Computed values

When Cs3Li2PuCl9 in P-3m1 is calculated with HSE06, the calculated energy band gap is 2.05 eV.